Ir4RhCr3 (I4/mmm, No. 139) by r2SCAN => net magnetization 0.00 μ_B/atom
Ti2WFe (P4/mmm) by r2SCAN => net magnetization 0.00 μ_B/atom
Ga3CuBa2 (Pmm2, No. 25) by r2SCAN => net magnetization 0.11 μ_B/atom
SnGe4Si5 (I-4, No. 82) by HSE06 => net magnetization 0.00 μ_B/atom